Simulation summary

[r²SCAN] Hf4Fe4Ge7 (space group I4/mmm): bulk elastic modulus = 140 GPa
[r2SCAN+rVV10] tin(II) selenide (space group P21/m): energy separation between the two highest valence bands = 0.98 eV
[HSE] plumbous oxide (space group Ibam): calculated electronic band gap = 2.85 eV [measured: PbO (phase not stated): band gap 2.76 eV]
[r²SCAN] LaMg4Rh2 (space group P42/mnm): DOS at the Fermi level = 0.36 per eV per atom
[r2SCAN+U] Ni2Fe3AlO8 (space group Imma): density ρ = 5.11 g/cm³
[r2SCAN shifted to the HSE06 gap] Ag5Br2F3 (space group C2/m): refractive index (589 nm, 20° from c) = 2.17, principal refractive index at 589 nm (54° from a) = 2.24, b-axis refractive index at 589 nm = 2.29
[r2SCAN0] zinc-blende InSb (space group F-43m): ωTO(Γ) = 183 1/cm [measured: zone-centre TO phonon 185 cm⁻¹ (zincblende, k = 0)]
[HSE06 with spin–orbit coupling] LiTcO4·3H2O (space group P63mc), electron carriers (remark: The electrons are so heavy that they may hop rather than move in bands, which the calculation assumes): maximum power factor per unit relaxation time (PF/τ) at 300 K = 11 ×10¹⁰ W/(m K² s), maximum power factor per unit relaxation time (PF/τ) at 600 K = 9.4 ×10¹⁰ W/(m K² s), maximum power factor per unit relaxation time (PF/τ) at 900 K = 7.7 ×10¹⁰ W/(m K² s)
[r²SCAN] Sr2Rh2Ga (space group Immm): absorption cross section per unit volume of a small sphere in water from 400 to 700 nm = 20 μm²/μm³, absorption cross section per unit volume of a small sphere in water from 700 to 1350 nm = 7.5 μm²/μm³
[r2SCAN+rVV10] Rb2HgSnSe4 (space group I-42m): ΔEf = -0.89 eV/atom
[r2SCAN+rVV10 with HSE06 band edges] tetragonal BaMoO4(001)/cubic CdS(100): valence band offset (BaMoO4 relative to CdS) = -2.30 eV, conduction band offset (BaMoO4 relative to CdS) = 1.11 eV
[GGA-PBEsol] W2Rh (space group Fd-3m): volume per atom = 15.9 Å³ per atom
[r2SCAN+rVV10] Co2GeTa4Se12 (space group C2/m): Co 3d electron count per atom (filled states) = 7.8, EF-referenced center of mass of the occupied Co 3d partial DOS = -1.92 eV, Ge 4s electron count per atom (filled states) = 1.7, EF-referenced center of mass of the occupied Ge 4s partial DOS = -7.03 eV, Ge 4p electron count per atom (filled states) = 2.2, Ta 5d electron count per atom (filled states) = 3.9
[r2SCAN+rVV10] Rb2PuZrTe4 (space group P2/m): EF-referenced center of mass of the occupied Zr 4d partial DOS = -2.83 eV, Te 5s electron count per atom (filled states) = 1.7, EF-referenced center of mass of the occupied Te 5s partial DOS = -11.34 eV, Te 5p electron count per atom (filled states) = 4.7, EF-referenced center of mass of the occupied Te 5p partial DOS = -2.98 eV
[r²SCAN] Rb2AmTe3O12 (space group R-3m): ΔE_hull = 0.0 meV atom⁻¹, cohesive energy = 4.11 eV/atom, density ρ = 5.66 g/cm³, formation enthalpy with spin-orbit coupling = -1.631 eV/atom
[r²SCAN] Al2Sn(BO3)2F2 (space group I41/amd), for T = 300 K: single-grain lattice thermal conductivity κl (a axis, 100 nm grain) = 2.7 W m⁻¹ K⁻¹, grain-interior phonon thermal conductivity parallel to b at 100 nm grain size = 2.7 W m⁻¹ K⁻¹, c-axis lattice thermal conductivity of a single 100 nm grain = 2.3 W m⁻¹ K⁻¹
[r2SCAN with spin–orbit coupling] L12 Mn3Rh: mL(Rh) with spins along the c direction = 0.019 μ_B
[r²SCAN] ScPd8 (space group I4/mmm): 3d-projected local density of states at the Fermi level per eV per scandium atom = 0.15, 4d-projected local density of states at the Fermi level per eV per palladium atom = 1.13
[HSE] CdHfF6 (space group Fm-3m): volume per atom = 19.0 Å³ per atom
[r²SCAN] Np2H2TeS (space group P-3m1): Np–H nearest-neighbor distance = 2.31 Å, Np–S nearest-neighbor distance = 2.96 Å, H–Te nearest-neighbor distance = 3.16 Å
[r2SCAN with HSE06 band edges] coesite (silicon(IV) oxide), Cu_i, growth conditions most conducive to defect formation (remark: further charges may be stable): formation energy for EF in the middle of the band gap = 3.24 eV
[DFT-LDA] ordered InP0.75Sb0.25 (space group R3m), (11-20) surface plane, 4.3 Å slab: surface ionisation energy = 5.43 eV
[vdW-DF-cx] ZrSeHI, nanosheet, bilayer, 180° twist, Se on top of H: interlayer binding energy Eb of the two sheets = 0.317 J/m2
[r2SCAN+U] RbCoTc2O8 (space group P-3): cobalt site moment = 2.49 μ_B, technetium site moment = -0.17 μ_B